| Compound | Space group | Theory | Result |
|---|---|---|---|
| Ba4OSe2S | Imma, no. 74 | r2SCAN+rVV10 | calculated least direct gap 2.01 eV |
| WPN3 | P-6m2, no. 187 | HSE | calculated least direct gap 2.32 eV; calculated band gap with spin-orbit coupling 1.76 eV |